crystal	symmetry	system	method	result
C₈H₁₆Au₂N₈Zn	No. 12	-	r2SCAN and r2SCAN+rVV10	ε(0) 5
La₂PTe	No. 123	-	GGA-PBEsol	θ_D from elastic constants 267.7 K
Cs₂PdI₂Cl₄	No. 139	-	HSE06 + SOC	Seebeck coefficient S (undoped, DOS scattering, 900 K) -746 μV/K
Zn₆Sb	No. 123	-	r²SCAN	width of the hyperbolic frequency range 0.00 eV; average imaginary part of the interband relative permittivity (800–2500 nm) 53
NaCoF3	Pnma	-	r2SCAN+U	first-order pressure coefficient of the electronic gap -14.9 meV/GPa; calculated V(dE_g/dV) 1.13 eV; calculated derivative of the smallest direct gap with respect to ln V 1.16 eV; fractional change in magnetic moment per fractional change in volume 0.04; K 75.9 GPa
Pd6Zn5	Immm	-	r²SCAN	Pd-4d N(E_F) per eV per Pd atom 0.11; Zn-3d N(E_F) per eV per Zn atom 0.006
Au₅Ga₂Ge₂ (110)	No. 12	10.5 Å thin film	r²SCAN	density of states within about 0.2 eV of the Fermi energy 0.323 states/eV per atom
FeAl	P4/mmm	(110) surface	r²SCAN	WF 4.6 eV